| compound | space group | method | intraband plasma frequency [eV] |
|---|---|---|---|
| intermetallic In₂Bi₃ | I4̄3d, No. 220 | r2SCAN, from the optical spectrum | 2.76 |
| thulium nickel germanide (TmNiGe) | Pnma, No. 62 | r2SCAN, from the optical spectrum | 3.73 |
| titanium niobium aluminum carbide (TiNb₃Al₂C₂) | P3m1, No. 156 | r2SCAN, from the optical spectrum | 3.66 |
| Cu₃S₄Si | I4̄2m, No. 121 | r2SCAN, from the optical spectrum | 2.58 |